Calculated properties

[rVV10] AgI (P3̄m1, #164): cell volume V (Z = 2) = 131.2 Å³
[r2SCAN+D3(BJ)-ATM] TaW3 (P2/m): unit cell volume = 64.83 Å³, number of atoms in the cell = 4
[PBEsol] Co2LiSi (Fm-3m): unit cell volume (16 atoms) = 157.8 Å³, volume per atom = 9.863 Å³
[r2SCAN] Ti3Pd3AlSi2 (P-62m): volume of the unit cell = 135.4 Å³, number of formula units Z = 1
[r2SCAN] Hf₇OsO₁₆ (Fm3̄m, #225): unit-cell volume = 1020 Å³, number of formula units Z = 4, volume per atom = 10.63 Å³
[HISS+SOC] BaPdSi₃ (I4mm, #107): unit cell volume = 195.3 Å³, number of atoms in the cell = 10
[PBE] Li7Si2 (P-3m1): unit cell volume (Z = 1) = 132.2 Å³
[GFN1-xTB (tight binding)] ordered Si₀.₁₂₅Ge₀.₈₇₅ (P4̄3m, #215): unit cell volume (8 atoms) = 192.3 Å³
[vdW-DF3-opt2] KAs₄O₆I (P6/mmm, #191): unit cell volume = 221.3 Å³, number of atoms in the cell = 12
[MS2] Ti3ZrO8 (P-42m): volume of the unit cell = 121.5 Å³, number of atoms in the cell = 12, volume per atom = 10.13 Å³
[r2SCAN+rVV10] ZrMoS₃Te (P3m1, #156): unit cell volume (Z = 1) = 132.7 Å³
[r2SCAN] TiAl₃C (P4/mmm, #123): unit-cell volume (5 atoms) = 70.25 Å³
[HSE06] Tm₂MoO₆ (C2/c, #15): cell volume V (72 atoms) = 879.8 Å³
[optB88-vdW] LaZnAl (P4/nmm, #129): unit cell volume (Z = 2) = 140.0 Å³
[PBE] ZrOsSi (P-62m): cell volume (9 atoms) = 145.0 Å³, volume per atom = 16.11 Å³
[PBE] Sr₂ZrPbO₆ (P4/mmm, #123): volume of the conventional unit cell = 149.5 Å³, number of formula units Z = 1
[MACE-MPA-0 (machine-learned potential)] PbSrHfTiO₆ (F4̄3m, #216): volume of the conventional unit cell = 533.0 Å³, number of atoms in the cell = 40
[mBEEF] Mn₂CoAuSb₂ (P4̄m2, #115): unit-cell volume = 111.5 Å³, number of atoms in the cell = 6
[PBE+D3] In2NSb (R3m): unit cell volume (hexagonal axes, 12 atoms) = 294.6 Å³
[r2SCAN] Ti4Ir2Pt3 (C2/m): volume of the conventional unit cell (Z = 2) = 272.5 Å³
[MACE-MPA-0+D3(BJ) (machine-learned potential)] Au2AlAsS4 (P1): volume of the unit cell = 179.0 Å³, number of formula units Z = 1
[r2SCAN] MgCd₂Zn₂O₅ (Imm2, #44): unit cell volume = 268.7 Å³, number of formula units Z = 2
[r2SCAN] LuPt₂Si₂ (C2/m, #12): unit cell volume = 169.8 Å³, number of atoms in the cell = 10, volume per atom = 16.98 Å³
[r2SCAN+rVV10] RbSnBr₃ (Pnma, #62): unit-cell volume = 714.8 Å³, number of atoms in the cell = 20